Calculations on phosphoric acid (H$_3$PO$_4$) (Cm) (at 1 gigapascals) with HSE06+D3 yield a longest distance from H to its first shell of neighbours of 0.988 Å and a change in volume of -6.460 %.
Calculations on C$_6$H$_3$Cl$_3$ (C2/c) (at 4 gigapascals) with HSE06+D3 yield a longest distance from H to its first shell of neighbours of 1.079 Å and a change in volume of -20.82 %.